Calculated properties

crystal & symmetry & theory & result \\
\hline
cesium uranium sulfide (CsUS$_3$) & P6$_3$/mmc & r²SCAN+rVV10 & volume of the conventional unit cell 318.7 Å³; number of atoms in the cell 10 \\
AlBNP & Cm & optB88-vdW & conventional cell volume 207.8 Å³; number of formula units Z 4; volume per atom 12.99 Å³ \\
RbLiH$_2$Br$_2$Cl$_2$ & P1 & DFT (r2SCAN) & unit cell volume 407.5 Å³; number of formula units Z 2 \\
intermetallic MgZrCu$_4$ & F-43m & MS-PBEl & unit cell volume 344.0 Å³; number of atoms in the cell 24 \\